formula	symmetry	method	C13 [GPa]	C33 [GPa]	C44 [GPa]	Poisson's ratio (Voigt–Reuss–Hill average)	longitudinal wave speed cL in a polycrystal [km/s]	transverse acoustic velocity vT in polycrystalline form [km/s]
NiRhAl2	P4/mmm	GGA-PBEsol	160.9	246.2	122.9	0.304	6.521	3.460